Calculated properties

Q: What does r2SCAN give for Mg2SnGeN4 in Pmn21, No. 31?
A: The density is 4.82 g/cm³, the energy above competing phases is 19 meV/atom and the cohesive energy is 4.31 eV/atom.

Task: estimate the r2SCAN result for Al4N3P in P-43m, No. 215 (at p = 16 GPa).
Answer: lowest optical phonon at the zone centre (negative if imaginary) 253.2 cm⁻¹

Q: What does r2SCAN + SOC give for MnNiZn2 in I4/mmm, No. 139?
A: The orbital moments (spins along a, Ni) is 0.027 μB.

Q: What does r2SCAN give for Ni15BeSi24 in P3m1, No. 156?
A: The net magnetic moment is 0.00 μB per atom.